When TiCo2NiSi2 in #26 is calculated with PET-OMat-S (machine-learned potential), the volume of the conventional unit cell is 143.0 Å³ and the number of atoms in the cell is 12.
We ran r2SCAN0 on BeAg2SnS4 in I-42m and found that its unit cell volume is 336.0 Å³ and its number of atoms in the cell is 16.
We ran HSE06 on TaPd2 in #71 and found that its volume of the conventional unit cell is 93.10 Å³ and its number of atoms in the cell is 6.
We ran SevenNet-l3i5 (machine-learned potential) on Ca4IrPt in C2/c and found that its cell volume V is 656.4 Å³ and its number of formula units Z is 4.